First-principles data

zircon-type YAsO4 (space group I41/amd) by HSEsol -> calculated E_gap 6.24 eV